Calculated properties

Calculations on AgZn2InSe4 in I-4, no. 82 with r2SCAN, with polar phonons by Feynman's polaron yield a mass of the electrons' large polaron of 0.100 mₑ. With r2SCAN+rVV10, with polar phonons by Feynman's polaron, we obtain for InBr in Cmcm, no. 63 a mass of the electrons' large polaron of 0.313 mₑ and a mass of the holes' large polaron of 0.382 mₑ.